Simulation summary

NiO2 (Fm-3m) by HISS (remark: doubtful: it includes the strain energy of another functional's geometry) → total energy with respect to the P-3m1 structure 1203 meV per atom